Within DFT (r2SCAN), the Sc-Cu-Sn compound Sc3Cu4Sn4 (Immm) is found to have a product of resistivity and electron mean free path along the least favourable axis of 55.1 ×10⁻¹⁶ Ω m².

the lanthanum palladium silver antimonide La2Pd3AgSb4 (P-4m2) was studied in DFT (r2SCAN), where its product of resistivity and electron mean free path along the least favourable axis equals 31.9 ×10⁻¹⁶ Ω m².

Within DFT (r2SCAN), the Sc-Pd-Ga compound Sc2PdGa8 (P4/mmm) is found to have a product of resistivity and electron mean free path along the least favourable axis of 23.0 ×10⁻¹⁶ Ω m².

the Sc-Fe-Ru compound ScFeRu (Imma) was studied in DFT (r2SCAN), where its product of resistivity and electron mean free path along the least favourable axis equals 16.9 ×10⁻¹⁶ Ω m² and its current spin polarisation P equals -8 %.

the strontium rhodium zinc silicide SrRhZnSi2 (I-4m2) was studied in DFT (r2SCAN), where its product of resistivity and electron mean free path along the least favourable axis equals 13.2 ×10⁻¹⁶ Ω m².

Within DFT (r2SCAN), Sr3Zn8 (Immm) is found to have a product of resistivity and electron mean free path along the least favourable axis of 21.8 ×10⁻¹⁶ Ω m².

Within DFT (r2SCAN), TaPd2Au2 (C2/m) is found to have a product of resistivity and electron mean free path along the least favourable axis of 24.1 ×10⁻¹⁶ Ω m².

the Zr-Fe-Zn compound Zr3FeZn2 (P4/mmm) was studied in DFT (r2SCAN), where its product of resistivity and electron mean free path along the least favourable axis equals 79.7 ×10⁻¹⁶ Ω m².

the Hf-Zr-Rh compound HfZr5Rh6 (C2/m) was studied in DFT (r2SCAN), where its product of resistivity and electron mean free path along the least favourable axis equals 39.1 ×10⁻¹⁶ Ω m².

Within DFT (r2SCAN), the Sr-Pd-Ag-In compound SrPdAgIn (R3m) is found to have a product of resistivity and electron mean free path along the least favourable axis of 27.1 ×10⁻¹⁶ Ω m².

Within DFT (r2SCAN), LaMg2Ag2Sn2 (R-3m) is found to have a product of resistivity and electron mean free path along the least favourable axis of 24.5 ×10⁻¹⁶ Ω m².

BiCTi3 (Cmcm) was studied in DFT (r2SCAN), where its product of resistivity and electron mean free path along the least favourable axis equals 45.5 ×10⁻¹⁶ Ω m².

Mg2CoSn2 (C2/c) was studied in DFT (r2SCAN), where its product of resistivity and electron mean free path along the least favourable axis equals 34.0 ×10⁻¹⁶ Ω m².

the Hf-Au-In compound HfAuIn2 (P4/mmm) was studied in DFT (r2SCAN), where its product of resistivity and electron mean free path along the least favourable axis equals 16.6 ×10⁻¹⁶ Ω m².

Within DFT (r2SCAN), the tantalum gallium phosphide Ta4GaP (P4/mcc) is found to have a product of resistivity and electron mean free path along the least favourable axis of 27.0 ×10⁻¹⁶ Ω m².

Within DFT (r2SCAN), Zr2Pd9Bi (P4/mmm) is found to have a product of resistivity and electron mean free path along the least favourable axis of 67.8 ×10⁻¹⁶ Ω m².

Within r²SCAN+U, CuIrO6Te (C2/c) is found to have a product of resistivity and electron mean free path along the least favourable axis of 103 ×10⁻¹⁶ Ω m² and a current spin polarisation P of -100 %.

the scandium indium oxide Sc3InO (Cm) was studied in DFT (r2SCAN), where its product of resistivity and electron mean free path along the least favourable axis equals 46.3 ×10⁻¹⁶ Ω m² and its current spin polarisation P equals -21 %.

Within DFT (r2SCAN), Sr2HfPt4Ga3 (P-4m2) is found to have a product of resistivity and electron mean free path along the least favourable axis of 88.4 ×10⁻¹⁶ Ω m².

Within DFT (r2SCAN), the palladium silver antimonide PdAgSb4 (P21/c) is found to have a product of resistivity and electron mean free path along the least favourable axis of 18.2 ×10⁻¹⁶ Ω m².

Within DFT (r2SCAN), Ti5Ta2Nb5 (C2/m) is found to have a product of resistivity and electron mean free path along the least favourable axis of 14.0 ×10⁻¹⁶ Ω m².

the Zr-Ti-Pt compound ZrTi2Pt9 (P4/mmm) was studied in DFT (r2SCAN), where its product of resistivity and electron mean free path along the least favourable axis equals 59.6 ×10⁻¹⁶ Ω m².

Within DFT (r2SCAN), DyZnIn (P63/mmc) is found to have a product of resistivity and electron mean free path along the least favourable axis of 26.3 ×10⁻¹⁶ Ω m².

Within DFT (r2SCAN), the yttrium scandium niobium germanide YScNb2Ge2 (P4mm) is found to have a product of resistivity and electron mean free path along the least favourable axis of 38.7 ×10⁻¹⁶ Ω m² and a current spin polarisation P of 22 %.

the rhodium titanium antimonide Rh2TiSb (I4/mmm) was studied in DFT (r2SCAN), where its product of resistivity and electron mean free path along the least favourable axis equals 22.9 ×10⁻¹⁶ Ω m².

BaPdGe2 (R-3m) was studied in DFT (r2SCAN), where its product of resistivity and electron mean free path along the least favourable axis equals 41.0 ×10⁻¹⁶ Ω m².

Within DFT (r2SCAN), the Sc-Pd-Ga compound ScPd14Ga (P4/mmm) is found to have a product of resistivity and electron mean free path along the least favourable axis of 13.2 ×10⁻¹⁶ Ω m².

Within DFT (r2SCAN), AsC2Hf4Sb (P-6m2) is found to have a product of resistivity and electron mean free path along the least favourable axis of 40.9 ×10⁻¹⁶ Ω m².

the Hf-Zn-Ga compound Hf2ZnGa (Amm2) was studied in DFT (r2SCAN), where its product of resistivity and electron mean free path along the least favourable axis equals 17.7 ×10⁻¹⁶ Ω m².

Within DFT (r2SCAN), the calcium cobalt iridium boride CaCoIrB2 (I-4m2) is found to have a product of resistivity and electron mean free path along the least favourable axis of 90.1 ×10⁻¹⁶ Ω m².

Within DFT (r2SCAN), the scandium molybdenum ruthenium boride Sc2MoRu5B2 (P4/mbm) is found to have a product of resistivity and electron mean free path along the least favourable axis of 24.2 ×10⁻¹⁶ Ω m².

the Y-Mg-In compound Y6Mg5In (Cmmm) was studied in DFT (r2SCAN), where its product of resistivity and electron mean free path along the least favourable axis equals 21.3 ×10⁻¹⁶ Ω m².